[r²SCAN+rVV10] Y(0001)/monolayer WS2 contact: unrelaxed interfacial cleavage energy = 1.59 J/m2, vertical separation dz at the interface = 2.36 Å, contact work function = 3.34 eV, VL shift on addition of the two-dimensional layer = 1.03 eV
[r²SCAN+rVV10] monolayer HfS2 on ZrSiS: unrelaxed interfacial cleavage energy = 0.260 J/m2, vertical separation dz at the interface = 3.29 Å, contact work function = 4.823 eV, VL shift on addition of the two-dimensional layer = 0.336 eV